Simulation summary

SbNS2Cl6 (Immm) by r2SCAN+rVV10 → volume of the unit cell (20 atoms) 504.0 Å³
KSrBi (P63/mmc) by WC → volume of the unit cell 217.4 Å³, number of formula units Z 2